With r2SCAN+rVV10, we obtain for KBiTe2 [I4/mcm, tetragonal] a unit-cell volume of 580.5 Å³ and a number of formula units Z of 4.

With r2SCAN meta-GGA, we obtain for PdNi2AuIn2 [Cmmm] a unit-cell volume of 213.0 Å³ and a number of atoms in the cell of 12.

With r2SCAN+rVV10, we obtain for CaRe2O8 [P-3m1] a unit-cell volume of 170.2 Å³, a number of formula units Z of 1 and a volume per atom of 15.47 Å³.

With HSE06 hybrid DFT, we obtain for α-PbO2-type SnO2 [Pbcn] a unit-cell volume of 141.5 Å³, a number of atoms in the cell of 12 and a volume per atom of 11.79 Å³.

Calculations on PbVNSb [P3m1, trigonal] with GGA-PBEsol yield a unit-cell volume of 81.32 Å³ and a number of atoms in the cell of 4.

With r2SCAN+rVV10, we obtain for Zr2WSe7 [P1, triclinic] a unit-cell volume (Z = 8) of 1974 Å³.

With GGA-PBE, we obtain for In8P5As3 [Pm, monoclinic] a unit-cell volume of 441.2 Å³ and a number of formula units Z of 1.

Calculations on Hg8Se3STe4 [C2, monoclinic] with r2SCAN meta-GGA yield a unit-cell volume of 1025 Å³ and a number of formula units Z of 2.

With r2SCAN+rVV10, we obtain for tetragonal tin monoxide a unit-cell volume of 68.54 Å³ and a number of atoms in the cell of 4.

Calculations on Co5Ni3Fe2 [Amm2, orthorhombic] with SevenNet-0 (machine-learned potential) yield a unit-cell volume of 216.3 Å³ and a number of atoms in the cell of 20.

With r2SCAN meta-GGA, we obtain for KSn2As2 [C2/m, monoclinic] a unit-cell volume of 285.8 Å³ and a number of formula units Z of 2.

With PET-OMAD-S+D3(BJ) (machine-learned potential), we obtain for Se5S3 [P1] a unit-cell volume (Z = 1) of 185.9 Å³.

Calculations on La3Nd2Sn4 [P21/c, monoclinic] with r2SCAN+rVV10 yield a unit-cell volume of 578.2 Å³ and a number of formula units Z of 2.

With PET-OMat-S+D3(BJ) (machine-learned potential), we obtain for PbCdF4 [P4/mmm, tetragonal] a unit-cell volume (6 atoms) of 92.46 Å³ and a volume per atom of 15.41 Å³.

Calculations on Zr2Fe2Cu [C2/c, monoclinic] with GGA-PBEsol yield a unit-cell volume of 300.6 Å³ and a number of formula units Z of 4.

Calculations on MgNi2Zn3Si2 [P3m1] with PET-OMat-S (machine-learned potential) yield a unit-cell volume of 112.7 Å³, a number of formula units Z of 1 and a volume per atom of 14.09 Å³.

With r2SCAN+rVV10, we obtain for HfTaSeS3 [Pm, monoclinic] a unit-cell volume of 128.7 Å³, a number of atoms in the cell of 6 and a volume per atom of 21.46 Å³.

Calculations on AgH4SbO4 [P2/m, monoclinic] with MACE-MPA-0+D3(BJ) (machine-learned potential) yield a unit-cell volume of 105.9 Å³ and a number of formula units Z of 1.

With Stillinger-Weber (force field), we obtain for ZnSe [R3m] a unit-cell volume (hexagonal axes) of 819.9 Å³ and a number of formula units Z of 18.

Calculations on TiMoN2 [P-3m1, trigonal] with GGA-PBE yield a unit-cell volume of 39.55 Å³ and a number of atoms in the cell of 4.

Calculations on AgCuZn2 [Pmm2, orthorhombic] with BEEF-vdW yield a unit-cell volume of 60.97 Å³ and a number of formula units Z of 1.

With r2SCAN meta-GGA, we obtain for MnAu4Ag [P4/mmm, tetragonal] (remark: not the ground state) a unit-cell volume of 103.7 Å³ and a number of formula units Z of 1.

With r2SCAN meta-GGA, we obtain for Nb7Ir6 [R-3m, rhombohedral] a unit-cell volume (hexagonal axes) of 642.3 Å³ and a number of atoms in the cell of 39.

Calculations on FrMg4Bi2Sb [P4/mmm, tetragonal] with r2SCAN+rVV10 yield a unit-cell volume of 263.2 Å³ and a number of atoms in the cell of 8.

Calculations on CsNa5As2 [Immm] with r2SCAN meta-GGA yield a unit-cell volume of 528.9 Å³ and a number of formula units Z of 2.

With r2SCAN meta-GGA, we obtain for rock-salt yttrium arsenide a unit-cell volume (Z = 4) of 197.7 Å³ and a volume per atom of 24.71 Å³.

Calculations on La3SbO3F3 [R3m, rhombohedral] with r2SCAN+rVV10 yield a unit-cell volume (hexagonal axes, 60 atoms) of 1073 Å³ and a volume per atom of 17.88 Å³.

Calculations on Rh2CdAu3Zn6 [I4mm, tetragonal] with GGA-PBEsol yield a unit-cell volume of 356.2 Å³ and a number of formula units Z of 2.

Calculations on HfWMoC2 [R3m, rhombohedral] with PET-OMat-S (machine-learned potential) yield a unit-cell volume (hexagonal axes) of 190.8 Å³, a number of atoms in the cell of 15 and a volume per atom of 12.72 Å³.

Calculations on beryllium (Be) [P63/mmc, hexagonal] with r2SCAN-L yield a unit-cell volume of 15.66 Å³, a number of atoms in the cell of 2 and a volume per atom of 7.830 Å³.

Calculations on PZT 50/50 (Pb2ZrTiO6) [P4mm, tetragonal] with PET-OMat-S (machine-learned potential) yield a unit-cell volume (10 atoms) of 142.7 Å³.

With GGA-PBE, we obtain for ScAlP2 [P3m1, trigonal] a unit-cell volume of 94.06 Å³, a number of atoms in the cell of 4 and a volume per atom of 23.52 Å³.